Simulation summary

## Y-211 (BaY₂CuO₅)
RPBE results
remark: in its own antiferromagnetic order
total spin moment: 0.00 μB per formula unit

## NaCuAsO₄ (P2₁/c)
r2SCAN+U results
total spin moment: 0.00 μB per formula unit

## yttrium hafnium oxide (Y₂HfO₅) (C2/m)
r²SCAN results
total spin moment: 0.00 μB per formula unit

## chromium sulfide (CrS₂) (Pa3̄)
rev-vdW-DF2 results
total spin moment: 2.05 μB per formula unit

## iron titanium nitride (FeTiN₂) (R3̄m)
r²SCAN results
total spin moment: 0.00 μB per formula unit

## Mn-Fe-Pd-Co compound Mn₂Fe₂PdCo (P2/m)
optPBE-vdW results
remark: another spin order may be lower
total spin moment: 13.46 μB per formula unit

## Na-Bi compound Na₁₄Bi₅ (C2/m)
r²SCAN results
total spin moment: 0.00 μB per formula unit

## In31RhTe16S32 (P1)
r2SCAN+rVV10 results
remark: the magnetic order is undecided
total spin moment: 2.00 μB per formula unit

## rubidium cobalt chloride (Rb₂CoCl₅) (P4/mmm)
r2SCAN+U+rVV10 results
total spin moment: 0.00 μB per formula unit

## Gd-Ni-Sn compound GdNi₃Sn₂ (P6/mmm)
PBE results
total spin moment: 7.27 μB per formula unit

## copper zinc oxide (CuZnO₂) (P4̄m2)
PBE results
total spin moment: 0.87 μB per formula unit

## Ti-Co-Pd compound Ti₆Co₂Pd (Immm)
r²SCAN results
total spin moment: 0.00 μB per formula unit

## Ac-Pd-Sn compound AcPdSn (Imm2)
r²SCAN results
total spin moment: 0.00 μB per formula unit

## Pr-Mg-Pt compound PrMg₅Pt₂ (Immm)
PBEsol results
remark: 4f moments left out
total spin moment: 0.00 μB per formula unit

## copper tin oxide (CuSnO₂) (P6₃/mmc)
LDA+SOC results
remark: another spin order may be lower
total spin moment: 1.10 μB per formula unit

## PbBrF (Pnma)
HSEsol results
total spin moment: 0.00 μB per formula unit

## NiSnO3 (R3c)
revPBE results
total spin moment: 0.00 μB per formula unit

## tungsten oxide (W₂O₅) (Cmmm)
r²SCAN results
total spin moment: 0.00 μB per formula unit

## calcium lead tin telluride (Ca₂PbSnTe₄) (P4/mmm)
HSE06 results
total spin moment: 0.00 μB per formula unit

## ThMgPN (P4/nmm)
HSE06 results
total spin moment: 0.00 μB per formula unit

## Ni3Fe3Cu2 (Cmmm)
r²SCAN results
remark: another spin order may be lower
total spin moment: 10.86 μB per formula unit

## LuB₃C (Cmmm)
r²SCAN results
total spin moment: 0.00 μB per formula unit

## VS (F-43m)
vdW-DF-cx results
remark: another spin order may be lower
total spin moment: 2.30 μB per formula unit

## Li₂MgSiTe₂Se₂ (Pc)
r2SCAN+rVV10 results
total spin moment: 0.00 μB per formula unit